First-principles data

Within r2SCAN, orthorhombic GdMoC2 in No. 62 is found to have a size of the Mo NMR quadrupolar coupling CQ of 3.30 MHz and a frequency of the uppermost Mo NQR line of 0.891 MHz.
Within r2SCAN+U, KNaMnO2 in Cccm is found to have a size of the Mn NMR quadrupolar coupling CQ of 33.2 MHz and a frequency of the uppermost Mn NQR line of 9.72 MHz.
orthorhombic YCuOS in No. 59 was studied in r2SCAN, where its size of the S NMR quadrupolar coupling CQ equals 1.93 MHz and its frequency of the uppermost S NQR line equals 0.991 MHz.
Ba2Be2UO6 in R-3m was studied in r2SCAN+U, where its size of the Be NMR quadrupolar coupling CQ equals 1.56 MHz, its frequency of the uppermost Be NQR line equals 0.780 MHz, its principal EFG component Vzz at the O site equals 1.37 ×10²¹ V/m², its electric field gradient asymmetry η at the oxygen nucleus equals 0.74, its size of the O NMR quadrupolar coupling CQ equals 0.846 MHz and its frequency of the uppermost O NQR line equals 0.234 MHz.
orthorhombic VCuZn6 in No. 38 was studied in r2SCAN, where its size of the Cu NMR quadrupolar coupling CQ equals 7.21 MHz and its frequency of the uppermost Cu NQR line equals 3.79 MHz.
Within r2SCAN, orthorhombic HfRh8Sb2 in No. 71 is found to have a size of the Sb NMR quadrupolar coupling CQ of 56.5 MHz and a frequency of the uppermost Sb NQR line of 16.9 MHz.
hexagonal Zr3Rh2CuAl3 in No. 189 was studied in r2SCAN, where its size of the Al NMR quadrupolar coupling CQ equals 5.42 MHz and its frequency of the uppermost Al NQR line equals 1.45 MHz.
Within r2SCAN, orthorhombic SrAg2AuIn in No. 44 is found to have a size of the In NMR quadrupolar coupling CQ of 127 MHz and a frequency of the uppermost In NQR line of 21.0 MHz.
Within r2SCAN, TiNbPt2 in Cmmm is found to have a size of the Nb NMR quadrupolar coupling CQ of 16.5 MHz and a frequency of the uppermost Nb NQR line of 2.63 MHz.
Within r2SCAN, tetragonal La2Ir4GaGe3 in No. 115 is found to have a size of the Ga NMR quadrupolar coupling CQ of 10.7 MHz and a frequency of the uppermost Ga NQR line of 5.37 MHz.
rhombohedral ScInO in No. 166 was studied in r2SCAN, where its size of the In NMR quadrupolar coupling CQ equals 310 MHz, its frequency of the uppermost In NQR line equals 51.7 MHz, its principal EFG component Vzz at the O site equals -0.96 ×10²¹ V/m², its electric field gradient asymmetry η at the oxygen nucleus equals 0.00, its size of the O NMR quadrupolar coupling CQ equals 0.594 MHz and its frequency of the uppermost O NQR line equals 0.178 MHz.
Within r2SCAN, Y6GeAs2Se3 in C2/m is found to have a size of the As NMR quadrupolar coupling CQ of 9.70 MHz and a frequency of the uppermost As NQR line of 4.89 MHz.
orthorhombic LiTi2N3 in No. 71 was studied in r2SCAN, where its size of the Ti NMR quadrupolar coupling CQ equals 9.51 MHz and its frequency of the uppermost Ti NQR line equals 2.01 MHz.
Within r2SCAN+rVV10, monoclinic BaZnAs in No. 12 is found to have a size of the Zn NMR quadrupolar coupling CQ of 40.6 MHz, a frequency of the uppermost Zn NQR line of 12.2 MHz, a principal EFG component Vzz at the As site of 7.38 ×10²¹ V/m², an electric field gradient asymmetry η at the arsenic nucleus of 0.16, a size of the As NMR quadrupolar coupling CQ of 55.5 MHz and a frequency of the uppermost As NQR line of 27.9 MHz.
tetragonal La2Ni4GeSi3 in No. 115 was studied in r2SCAN, where its size of the Ge NMR quadrupolar coupling CQ equals 52.3 MHz and its frequency of the uppermost Ge NQR line equals 8.71 MHz.
Within r2SCAN+rVV10, SrHgGeS4 in Ama2 is found to have a size of the Ge NMR quadrupolar coupling CQ of 16.7 MHz and a frequency of the uppermost Ge NQR line of 2.65 MHz.
Within r2SCAN, monoclinic Cs2RbLaF6 in No. 14 is found to have a size of the Rb NMR quadrupolar coupling CQ of 4.37 MHz, a frequency of the uppermost Rb NQR line of 2.30 MHz, a principal EFG component Vzz at the La site of 2.88 ×10²¹ V/m², an electric field gradient asymmetry η at the lanthanum nucleus of 0.26, a size of the La NMR quadrupolar coupling CQ of 14.4 MHz and a frequency of the uppermost La NQR line of 3.05 MHz.
Within r2SCAN, orthorhombic MgZnGe in No. 62 is found to have a size of the Zn NMR quadrupolar coupling CQ of 3.91 MHz, a frequency of the uppermost Zn NQR line of 1.14 MHz, a principal EFG component Vzz at the Ge site of 4.64 ×10²¹ V/m², an electric field gradient asymmetry η at the germanium nucleus of 0.89, a size of the Ge NMR quadrupolar coupling CQ of 22.0 MHz and a frequency of the uppermost Ge NQR line of 3.42 MHz.
Within r2SCAN, Ni2RuInB in P4/mmm is found to have a size of the Ru NMR quadrupolar coupling CQ of 94.8 MHz, a frequency of the uppermost Ru NQR line of 28.4 MHz, a principal EFG component Vzz at the In site of 8.91 ×10²¹ V/m², an electric field gradient asymmetry η at the indium nucleus of 0.00, a size of the In NMR quadrupolar coupling CQ of 166 MHz and a frequency of the uppermost In NQR line of 27.7 MHz.
Within r2SCAN+rVV10, trigonal RbKAsCl6 in No. 149 is found to have a size of the K NMR quadrupolar coupling CQ of 2.52 MHz, a frequency of the uppermost K NQR line of 1.26 MHz, a principal EFG component Vzz at the As site of 0.089 ×10²¹ V/m², an electric field gradient asymmetry η at the arsenic nucleus of 0.00, a size of the As NMR quadrupolar coupling CQ of 0.670 MHz and a frequency of the uppermost As NQR line of 0.335 MHz.
cubic Y4MgCo in No. 216 was studied in r2SCAN, where its size of the Co NMR quadrupolar coupling CQ equals 54.5 MHz and its frequency of the uppermost Co NQR line equals 11.7 MHz.
tetragonal ScMo2Al in No. 99 was studied in r2SCAN, where its size of the Al NMR quadrupolar coupling CQ equals 2.52 MHz and its frequency of the uppermost Al NQR line equals 0.755 MHz.
Within r2SCAN, Cs3Rb2KF6 in C2/m is found to have a size of the K NMR quadrupolar coupling CQ of 1.10 MHz and a frequency of the uppermost K NQR line of 0.552 MHz.
Ba2HfTiN4 in P4mm was studied in r2SCAN, where its size of the Ti NMR quadrupolar coupling CQ equals 0.300 MHz and its frequency of the uppermost Ti NQR line equals 0.064 MHz.